Ti4N5 (C2/m) by r²SCAN => total spin moment 0.00 μB/formula unit
tetragonal neptunium diarsenide (NpAs2) (P4/nmm, No. 129) by SCAN+rVV10 (remark: other calculations of this phase find no net moment) => total spin moment 2.98 μB/formula unit